Simulation summary

Crystal	Space group	Theory	Remark	Result
CuGeON	Pmc21	r²SCAN	-	maximum phonon wavenumber 952 cm^-1; highest Γ-point LO phonon wavenumber 951 cm^-1; DOS-weighted average phonon frequency ω_av 391 cm^-1; first-moment Debye temperature 749 K; largest phonon band gap 109 cm^-1; zero-point energy 72.6 meV atom⁻¹
BaPr2In2O7	P42/mnm	r²SCAN	-	maximum phonon wavenumber 677 cm^-1; DOS-weighted average phonon frequency ω_av 273 cm^-1; first-moment Debye temperature 524 K; largest phonon band gap 0 cm^-1; zero-point energy 50.8 meV atom⁻¹; gravimetric heat capacity at constant volume (298 K) 0.332 J/(g K)
gamma-Nb4N3	I4/mmm	r²SCAN	-	maximum phonon wavenumber 606 cm^-1; DOS-weighted average phonon frequency ω_av 325 cm^-1; first-moment Debye temperature 623 K; largest phonon band gap 183 cm^-1; zero-point energy 60.4 meV atom⁻¹; gravimetric heat capacity at constant volume (298 K) 0.334 J/(g K)
SrTi4(AsO4)6	R-3	r²SCAN	-	maximum phonon wavenumber 1031 cm^-1; highest Γ-point LO phonon wavenumber 1031 cm^-1; DOS-weighted average phonon frequency ω_av 411 cm^-1; first-moment Debye temperature 789 K; largest phonon band gap 241 cm^-1; zero-point energy 76.5 meV atom⁻¹
CdZn4O5	I-4m2	r²SCAN	-	maximum phonon wavenumber 547 cm^-1; DOS-weighted average phonon frequency ω_av 303 cm^-1; first-moment Debye temperature 582 K; largest phonon band gap 92 cm^-1; zero-point energy 56.4 meV atom⁻¹; gravimetric heat capacity at constant volume (298 K) 0.446 J/(g K)
HgGaSbTe	R3m	r2SCAN+rVV10	may be too low, without LO-TO splitting	maximum phonon wavenumber 213 cm^-1
MgCdTe2	P-4m2	r2SCAN+rVV10	-	maximum phonon wavenumber 284 cm^-1; highest Γ-point LO phonon wavenumber 284 cm^-1; DOS-weighted average phonon frequency ω_av 131 cm^-1; first-moment Debye temperature 251 K; largest phonon band gap 73 cm^-1; zero-point energy 24.3 meV atom⁻¹
Ba2MnZrSe5	Cmc21	r2SCAN+rVV10	-	maximum phonon wavenumber 270 cm^-1; DOS-weighted average phonon frequency ω_av 126 cm^-1; first-moment Debye temperature 242 K; largest phonon band gap 8 cm^-1; zero-point energy 23.5 meV atom⁻¹; gravimetric heat capacity at constant volume (298 K) 0.265 J/(g K)